| Crystal | Space group | Theory | E_hull [meV atom⁻¹] | E_coh per atom [eV/atom] | ρ [g cm⁻³] |
|---|---|---|---|---|---|
| C11H6Li2N6O | Ima2 | r2SCAN+rVV10 | 317 | 5.21 | 1.27 |